DFT results

TiNb4Te2S6 [P63/mmc], double counting: fixed, kelvin: 600 / PBEsol+DMFT at 600 K with a fixed double counting, paramagnetic / DMFT bandgap Eg in the PM phase 0.0 eV / DMFT mass renormalization 2.10 / DMFT-calculated electronic heat capacity coefficient per f.u. 22.7 mJ/(mol K²) / largest PM-state long-lived site magnetic moment along one axis calculated with DMFT 0.77 μ_B / largest DMFT instantaneous on-site magnetic moment (z component) 1.70 μ_B
FeRh4Si2 [Pnma], elements: metals / r2SCAN meta-GGA / lowest energy change on exchanging the positions of two dissimilar atoms 0.31 eV
Ta₂Nb₂C₃ [R3̄m, rhombohedral] / PET-OMAD-S (machine-learned potential) (remark: doubtful: the cell is unstable against strain in DFT) / C11 403.6 GPa / C12 156.6 GPa / C13 166.8 GPa / C33 374.2 GPa / C44 -78.89 GPa
VP₂ [C2/m, monoclinic], +0.8% uniaxial strain along [001] / HSE06 hybrid DFT / average DOS within approximately ±0.2 eV of the Fermi level 0.058 states/eV per atom / energy difference ΔE with respect to the unstrained lattice 0.944 meV atom⁻¹ / uniaxial stress (tension positive) 2.848 GPa
K₃Nd₃US₈ [R3̄m, rhombohedral] / r²SCAN+rVV10 shifted to the HSE06 gap (remark: 4f levels left out) / theoretical absorption onset relative to the band gap 0.22 eV / direct absorption onset at α = 10 μm⁻¹ 4.61 eV / direct absorption coefficient at 589 nm 0.00 per μm / ideal solar cell efficiency η (thickness L = 0.5 μm, direct absorption) 5.3 %
YZnAl [Ima2, orthorhombic] / r2SCAN meta-GGA / average volume per atom 20.5 Å³/atom
Mn6AlP4 [P-6m2] / r2SCAN meta-GGA / EFG Vzz (Al) 0.43 ×10²¹ V/m² / η of the EFG at Al 0.76 / absolute value of the nuclear quadrupole coupling constant of aluminum 1.54 MHz / highest NQR transition frequency for Al 0.424 MHz
Ti₂GaC [R3m, rhombohedral] / PET-OMat-S (machine-learned potential) / wavenumber of the lowest-lying optical phonon at the Brillouin zone centre (negative if imaginary) 103.2 cm⁻¹